## NiPd2O2(SeO4) in #15
r2SCAN+U results
elastic tensor component C11: 294 GPa
elastic tensor component C12: 74.3 GPa
elastic tensor component C13: 74.0 GPa
elastic tensor component C22: 239 GPa
elastic tensor component C23: 102 GPa
elastic tensor component C33: 255 GPa

## In4Se5S in #12
r2SCAN+rVV10 results
elastic tensor component C11: 102 GPa
elastic tensor component C12: 33.5 GPa
elastic tensor component C13: 32.3 GPa
elastic tensor component C22: 115 GPa
elastic tensor component C23: 23.8 GPa
elastic tensor component C33: 62.4 GPa

## CsB7O10(OH)2 in #15
r2SCAN meta-GGA results
elastic tensor component C44: 10.5 GPa
elastic tensor component C55: 12.1 GPa
elastic tensor component C66: 44.3 GPa
elastic tensor component C15: 2.3 GPa
elastic tensor component C25: -1.1 GPa
elastic tensor component C35: 4.8 GPa

## Zr6IrSn2 in P-62m
r2SCAN meta-GGA results
elastic tensor component C11: 188 GPa
elastic tensor component C12: 79.8 GPa
elastic tensor component C13: 95.7 GPa
elastic tensor component C33: 152 GPa
elastic tensor component C44: 73.1 GPa

## Ca3Pd3Ga8 in Immm
r2SCAN meta-GGA results
elastic tensor component C11: 141 GPa
elastic tensor component C12: 46.8 GPa
elastic tensor component C13: 42.9 GPa
elastic tensor component C22: 118 GPa
elastic tensor component C23: 49.7 GPa
elastic tensor component C33: 152 GPa

## C10H15N3OS in #2
r2SCAN+rVV10 results
elastic tensor component C44: 10.6 GPa
elastic tensor component C55: 7.6 GPa
elastic tensor component C66: 10.1 GPa
elastic tensor component C14: 1.9 GPa
elastic tensor component C15: 6.1 GPa
elastic tensor component C16: 0.6 GPa

## BaLaZnRuO6 in P1
r2SCAN meta-GGA results
elastic tensor component C44: 51.6 GPa
elastic tensor component C55: 56.4 GPa
elastic tensor component C66: 68.2 GPa
elastic tensor component C14: -19.4 GPa
elastic tensor component C15: 3.5 GPa
elastic tensor component C16: -9.2 GPa

## Cu2ZnSiSe2S2 in C2
r2SCAN meta-GGA results
elastic tensor component C11: 125 GPa
elastic tensor component C12: 65.7 GPa
elastic tensor component C13: 49.6 GPa
elastic tensor component C22: 109 GPa
elastic tensor component C23: 65.3 GPa
elastic tensor component C33: 123 GPa